trigonal KNaSiF6 [P312] / DFT (r2SCAN) / ΔHf: -3.36 eV per atom
PbSb2O6-type SrSb2O6 [P-31m] / r2SCAN+rVV10 / ΔHf: -2.14 eV per atom
monoclinic BiInTe3 [C2/m] / r2SCAN+rVV10 / ΔHf: -0.31 eV per atom
tetragonal K4Ba2Bi2O [I4/mmm] / r2SCAN+rVV10 / ΔHf: -1.17 eV per atom
trigonal ScNbNi2P16 [P312] / DFT (r2SCAN) / ΔHf: -0.40 eV per atom
triclinic Na4CdO3 [P-1] / DFT (r2SCAN) / ΔHf: -1.34 eV per atom
tetragonal Rb2SnPo5 [I4/mcm] / r2SCAN+rVV10 / ΔHf: -0.54 eV per atom
tetragonal ZrGeO4 [I41/amd] / DFT (r2SCAN) / ΔHf: -2.78 eV per atom
AlSbO4 [Cmmm] / DFT-PBE / ΔHf: -2.02 eV per atom
monoclinic RbTiO2(OH) [Pm] / DFT (r2SCAN) / ΔHf: -2.40 eV per atom
monoclinic NaNi3O6 [C2/m] / DFT (r2SCAN) / ΔHf: -1.18 eV per atom
ZnMoO4 [P2/c] / DFT (r2SCAN) / ΔHf: -1.98 eV per atom; vs observed: ZnMoO4 (P-1): formation enthalpy -1139.7 kJ/mol
monoclinic AgCuZnCl4 [Pc] / DFT-PBEsol / ΔHf: -0.75 eV per atom
rhombohedral CoAlO3 [R32] / r2SCAN+U / ΔHf: -2.27 eV per atom
1T-PtSe2 [P-3m1] / r2SCAN+rVV10 / ΔHf: -0.44 eV per atom
cubic RbK3S2 [Pn-3m] / DFT (r2SCAN) / ΔHf: -1.24 eV per atom
rhombohedral Bi2PoSe2 [R-3m] / r2SCAN+D4 / ΔHf: -0.28 eV per atom
LiAgAl2 [Fm-3m] / DFT (r2SCAN) / ΔHf: -0.11 eV per atom
orthorhombic La3Cu4Pb4 [Immm] / DFT (r2SCAN) / ΔHf: -0.44 eV per atom
trigonal GaAlNSb [P3m1] / PW91 / ΔHf: -0.03 eV per atom
monoclinic LiRh2AsO6 [C2/m] / DFT (r2SCAN) / ΔHf: -1.27 eV per atom
monoclinic LiBiCl4 [P2/c] / r2SCAN+rVV10 / ΔHf: -1.51 eV per atom
tetragonal Ac4O5Te [I-4] / DFT (r2SCAN) / ΔHf: -3.36 eV per atom
monoclinic V2WTiO8 [Pm] / DFT (LDA) (remark: doubtful: it includes the strain energy of another functional's geometry) / ΔHf: -2.88 eV per atom